First-principles data

| Formula | Space group | Theory | Unit cell volume (hexagonal axes, Z = 6) [Å³] | Volume per atom [Å³] |
|---|---|---|---|---|
| Gd2Au6Zn3 | R-3c | PBE+U | 1314 | 19.91 |